DFT-PBEsol predicts that tetragonal perovskite PbTiO₃ has a volume of the conventional unit cell of 62.93 Å³ and a number of formula units Z of 1.

r2SCAN+D4 predicts that TaNi₅Te₂ (tantalum nickel telluride) [I4/mmm] has a volume of the conventional unit cell of 263.0 Å³ and a number of formula units Z of 2.

DFT-PBE gives K₂PbTiO₄ (potassium lead titanium oxide) [I4̄m2] a volume of the conventional unit cell of 255.8 Å³ and a number of atoms in the cell of 16.

DFT-PBE gives Sr₄Nb₂TiPbO₁₂ [P4/mmm] a volume of the conventional unit cell (20 atoms) of 289.4 Å³.

DFT-r2SCAN gives InAlP2 [I-42d] a volume of the conventional unit cell of 366.8 Å³, a number of formula units Z of 4 and a volume per atom of 22.93 Å³.

DFT-r2SCAN gives W3Ag [P2/m] a volume of the conventional unit cell (4 atoms) of 64.58 Å³ and a volume per atom of 16.15 Å³.

DFT (LDA) gives Sr₂BiNbO₆ (strontium bismuth niobium oxide) [Amm2] a volume of the conventional unit cell (Z = 2) of 316.5 Å³.

MACE-MPA-0 (machine-learned potential) gives Au3In5Sn3Sb [Amm2] a volume of the conventional unit cell (24 atoms) of 650.7 Å³.

DFT-r2SCAN gives CaHf(BO₃)₂ [R3̄] a volume of the conventional unit cell (hexagonal axes) of 337.2 Å³ and a number of formula units Z of 3.

DFT-PBE predicts that Y2Pt3Ga [R-3m] has a volume of the conventional unit cell (hexagonal axes) of 339.3 Å³ and a number of atoms in the cell of 18.

MACE-MPA-0 (machine-learned potential) predicts that HgVC4N4S4 [I-4] (remark: doubtful: it relaxed to a cell whose proportions differ from the given one's by over 8%) has a volume of the conventional unit cell of 654.1 Å³ and a number of atoms in the cell of 28.

WC gives Hg₂MgSe₂Te [Immm] a volume of the conventional unit cell (Z = 2) of 286.1 Å³ and a volume per atom of 23.84 Å³.

r2SCAN+D3(BJ) gives WMoS₃Se [Cm] a volume of the conventional unit cell of 446.0 Å³ and a number of formula units Z of 4.

DFT-r2SCAN gives In₂GeS₄ [Pnma] a volume of the conventional unit cell of 634.8 Å³, a number of atoms in the cell of 28 and a volume per atom of 22.67 Å³.

r2SCAN+D3(BJ) gives Ge₃SSe₃Te₂ [P3m1] a volume of the conventional unit cell (Z = 1) of 215.1 Å³.

MACE-MPA-0 (machine-learned potential) predicts that Ag₃Au₃Sn₂ intermetallic [Pm] has a volume of the conventional unit cell of 156.4 Å³ and a number of formula units Z of 1.

DFT-r2SCAN predicts that Ba2LaCu2CoO7 [Pmmm] has a volume of the conventional unit cell of 180.7 Å³, a number of atoms in the cell of 13 and a volume per atom of 13.90 Å³.

DFT-r2SCAN predicts that TlCd2GaTe4 [I-42m] has a volume of the conventional unit cell of 559.8 Å³ and a number of atoms in the cell of 16.

Stillinger-Weber (force field) predicts that ordered HgS₀.₄Se₀.₆ [Cm] has a volume of the conventional unit cell of 537.7 Å³ and a number of atoms in the cell of 20.

DFT-r2SCAN predicts that Ta₂Ru₆B (tantalum ruthenium boride) [Fm3̄m] has a volume of the conventional unit cell of 492.5 Å³, a number of atoms in the cell of 36 and a volume per atom of 13.68 Å³.

PBE+D3(BJ) gives GaB₃N₃As [Cm] a volume of the conventional unit cell (16 atoms) of 192.0 Å³ and a volume per atom of 12.00 Å³.

DFT-PBE gives Ge₃N₂ [R3̄m] a volume of the conventional unit cell (hexagonal axes, Z = 3) of 194.7 Å³ and a volume per atom of 12.98 Å³.

PET-OMAD-S (machine-learned potential) predicts that Li₈TiO₆ (lithium titanium oxide) [R3̄] has a volume of the conventional unit cell (hexagonal axes, 45 atoms) of 367.6 Å³.

r2SCAN+rVV10 gives CuGeSiP₃ [Cm] a volume of the conventional unit cell (Z = 2) of 219.8 Å³ and a volume per atom of 18.32 Å³.